Calculated properties

Formula; Space group; System; experiment; Method; Remark; Result
LaLu3O6; No. 31; +2% biaxial strain parallel to (100), zero out-of-plane strain; -; PBEsol; -; "lowest optical phonon at the zone centre (negative if imaginary) 40.79 cm⁻¹; mean electronic relative permittivity 4.988; long-wavelength refractive index (mean over directions) 2.233"
Ag2CdZrS4; No. 121; (100) plane strained biaxially by -1.5%; -; r2SCAN; -; lowest optical phonon at the zone centre (negative if imaginary) 33.69 cm⁻¹
CdCu2GeTeSe3; No. 8; constrained to the MgCu2GeTeSe3 lattice; -; PBEsol; -; lowest optical phonon at the zone centre (negative if imaginary) 40.97 cm⁻¹
Mg3Sc2Fe; No. 123; -; -; HSE06; -; lowest optical phonon at the zone centre (negative if imaginary) 104.5 cm⁻¹
Co2Pt2IrAl; P4mm; -; -; PBEsol; -; lowest optical phonon at the zone centre (negative if imaginary) 74.81 cm⁻¹
Rb2TeO4; No. 139; -; -; PBEsol; -; "lowest optical phonon at the zone centre (negative if imaginary) 93.79 cm⁻¹; mean electronic relative permittivity 3.798; long-wavelength refractive index (mean over directions) 1.949"
B2NP; No. 31; under 9 GPa pressure; -; r2SCAN; -; lowest optical phonon at the zone centre (negative if imaginary) 232.0 cm⁻¹
LaCoAl5; No. 123; -; -; MACE-MPA-0 (machine-learned potential); -; lowest optical phonon at the zone centre (negative if imaginary) 107.4 cm⁻¹
Na2LaBiTe4; No. 10; -; -; PBEsol; -; "lowest optical phonon at the zone centre (negative if imaginary) 32.36 cm⁻¹; mean electronic relative permittivity 9.935; long-wavelength refractive index (mean over directions) 3.152"
TiPt2Ag; I4/mmm; -; -; PET-OMat-S (machine-learned potential); -; lowest optical phonon at the zone centre (negative if imaginary) 112.4 cm⁻¹
HfO2; No. 137; (001) plane strained biaxially by -2.4%; "unstrained HfO2 (monoclinic, P21/c): thermal conductivity 1.67 W/(m K) (311 K); unstrained HfO2 (phase not stated): thermal conductivity 1.73 W/(m K) (ceramic, density 9.0 g/cm3), thermal conductivity 1.14 W/(m K) (298 to 698 K)"; PBEsol; -; "lowest optical phonon at the zone centre (negative if imaginary) 115.4 cm⁻¹; mean lattice thermal conductivity at 300 K 7.718 W/(m K); lattice thermal conductivity across the c axis at 300 K 8.722 W/(m K); lattice thermal conductivity along the c axis at 300 K 5.711 W/(m K); mean lattice thermal conductivity at 300 K with a single isotope of each element 7.731 W/(m K)"
half-Heusler HfPtGe; No. 216; under 15 GPa pressure; -; PBEsol; -; "lowest optical phonon at the zone centre (negative if imaginary) 199.0 cm⁻¹; mean lattice thermal conductivity at 300 K 27.45 W/(m K); mean lattice thermal conductivity at 300 K with a single isotope of each element 28.17 W/(m K)"
SrMgCo2Si2; No. 164; -; -; HSE06; doubtful; lowest optical phonon at the zone centre (negative if imaginary) 100.1 cm⁻¹
ordered SrGaAlTe0.5S3.5; No. 8; uniaxial ε_[100] = +2.4%, ε⊥ = 0; -; PBEsol; -; "lowest optical phonon at the zone centre (negative if imaginary) 47.26 cm⁻¹; mean electronic relative permittivity 5.401; long-wavelength refractive index (mean over directions) 2.324"
SrPb5Te6; No. 12; under 1.5 GPa pressure; -; r2SCAN; -; "lowest optical phonon at the zone centre (negative if imaginary) 36.46 cm⁻¹; mean electronic relative permittivity 17.22; long-wavelength refractive index (mean over directions) 4.149"
ordered Hg0.25Zn0.75S; No. 156; +2% biaxial strain parallel to (0001), zero out-of-plane strain; -; r2SCAN; -; lowest optical phonon at the zone centre (negative if imaginary) 30.51 cm⁻¹
MnPtO4; I41md; -; -; PBEsol; -; lowest optical phonon at the zone centre (negative if imaginary) -91.01 cm⁻¹
TiAuAl2; No. 123; -; -; BLYP; -; lowest optical phonon at the zone centre (negative if imaginary) 100.8 cm⁻¹
ordered W0.5Mo0.5SiC2; No. 156; +1% uniaxial deformation along [0001]; -; PET-OMat-S (machine-learned potential); -; lowest optical phonon at the zone centre (negative if imaginary) 51.58 cm⁻¹
VNiIrPt; No. 47; -; -; PBEsol; -; lowest optical phonon at the zone centre (negative if imaginary) 70.26 cm⁻¹
TiZn2Ga; No. 123; -; -; HSE12s+SOC; -; lowest optical phonon at the zone centre (negative if imaginary) 143.3 cm⁻¹
hexagonal InFeO3; No. 194; under 9 GPa pressure; -; MACE-MPA-0 (machine-learned potential); not the ground state; lowest optical phonon at the zone centre (negative if imaginary) 75.18 cm⁻¹
KHCl2; No. 140; -; -; SevenNet-0 (machine-learned potential); -; lowest optical phonon at the zone centre (negative if imaginary) -836.9 cm⁻¹
TaSi2; No. 63; constrained to the ZrSi2 lattice; -; HSE06; -; lowest optical phonon at the zone centre (negative if imaginary) 39.54 cm⁻¹
TaTiGe2Si2; No. 38; -; -; PET-MAD-S 1.6 (machine-learned potential); -; lowest optical phonon at the zone centre (negative if imaginary) 112.9 cm⁻¹
KNa2AuO2; No. 58; -; -; PBEsol; -; lowest optical phonon at the zone centre (negative if imaginary) 53.45 cm⁻¹
BaCu3O4; No. 65; (010) plane strained biaxially by +1%; -; PET-OMat-S (machine-learned potential); -; lowest optical phonon at the zone centre (negative if imaginary) 95.06 cm⁻¹
CrB4; No. 71; +1.6% uniaxial deformation along [100]; -; PBEsol; -; lowest optical phonon at the zone centre (negative if imaginary) 400.3 cm⁻¹
HfFeIrZn; No. 216; -; -; PBEsol; -; lowest optical phonon at the zone centre (negative if imaginary) 158.5 cm⁻¹
ordered Mg0.25Cd0.75Se; No. 160; -; -; PBEsol; -; "lowest optical phonon at the zone centre (negative if imaginary) 27.56 cm⁻¹; mean lattice thermal conductivity at 300 K 5.728 W/(m K); lattice thermal conductivity across the c axis at 300 K 6.389 W/(m K); mean lattice thermal conductivity at 300 K with a single isotope of each element 5.865 W/(m K)"
Heusler FeCo2Ge; -; +0.8% uniaxial deformation along [111]; -; PBEsol; -; lowest optical phonon at the zone centre (negative if imaginary) 204.9 cm⁻¹
SrCa4Mg; No. 123; -; -; r2SCAN; -; lowest optical phonon at the zone centre (negative if imaginary) 57.40 cm⁻¹